Calculated properties

## Li4NI (space group Pbcm)
r2SCAN meta-GGA results
electron effective mass for density of states calculations: 0.35 m0
N_c at room temperature: 5.3e+18 cm⁻³
ΔE to next CB: 0.63 eV
effective hole mass: 3.8 m0
m_h* (DOS): 5.9 m0
effective valence band density of states (300 K): 3.6e+20 cm⁻³

## half-Heusler ScPdSb
r²SCAN shifted to the HSE06 gap results
refractive index extrapolated to infinite wavelength: 3.94
ε_∞: 15.6
index of refraction n for 589 nm light: 4.48
energy at which direct absorption first reaches 1 per micrometre: 1.42 eV
computed blueshift of the absorption onset from the bandgap: 0.95 eV
energy at which direct absorption first reaches 10 per micrometre: 1.48 eV

## Mo9Se11 (space group P63/m)
HSE06 hybrid DFT results
computed bandgap energy: 0.00 eV

## zincblende Ge0.5Si0.5, T = 300 K
r2SCAN meta-GGA results
median mean free path (MFP) of heat-conducting phonons: 890 nm
median group speed of heat-conducting phonon modes: 3.6 km/s
median phonon scattering time for heat-carrying modes: 260 ps

## MgO(100) on a Ta(100) substrate
r²SCAN+rVV10 results
remark: an idealized interface; this method failed its lab check
relaxed-ion inverse interface capacitance: -2.2 m²/F
relaxed-ion equivalent oxide thickness change ΔEOT: -0.8 Å

## HfSSe, sheet, two layers, turned 180°, Se over S
GLLB-SC results
computed E_g^dir: 2.435 eV

## TmCdInCl6 (space group P-31c)
r²SCAN+rVV10 results
conduction-band effective mass: 0.71 m0

## MnSb2S4 (space group C2/m)
r²SCAN+rVV10 results
ΔE_f: -0.53 eV atom⁻¹

## CdZnSSe (space group Pmn21), (100) surface, 6.1 Å film
HISS results
surface electron affinity: 3.43 eV

## Ag4SnSe5 (space group I4/m)
r2SCAN meta-GGA results
ΔE_f: -0.19 eV atom⁻¹

## Ag2HgGeSe2S2 (space group Fmm2)
r²SCAN+rVV10 results
linear pressure coefficient of E_g: 25.8 meV/GPa
computed volumetric deformation potential of the energy gap: -1.53 eV
computed direct band gap deformation potential ∂E_g,dir/∂ln V: -1.53 eV
bulk modulus B: 59.1 GPa

## umangite (Cu3Se2)
r2SCAN meta-GGA results
average discharge voltage to a 0.05 V cutoff vs. Li metal: 1.42 V
lithium storage capacity with a lower cutoff voltage of 0.05 V: 423 mAh/g
ΔV/V (Li half-cell, discharged to 0.05 V): 93 %